Simulation summary

melt-quenched amorphous Si₄N₂O₅, F substitutional on O (FO), mean over sites, Fermi level at the valence band's top, against F2 molecules and O2 molecules | HSE06 hybrid DFT (remark: this method failed its lab check in oxides; a learned potential made the glass; HSE06 spreads holes too much in silica) | formation energy (charge +1) -1.03 eV
UCoP₂ (P4/nmm), +1% uniaxial strain along [001] | MGGAC | computed band gap 0.0 eV
MgPdCuAl (F4̄3m) | r2SCAN meta-GGA | reflectance (450 nm) 45 % | reflectance (550 nm) 37 % | reflectance (633 nm) 77 % | reflectance (650 nm) 81 %
ordered ZnS₀.₂₅Se₀.₇₅ (P3m1), at 4.5 GPa | r2SCAN meta-GGA | volume 21 Å³/atom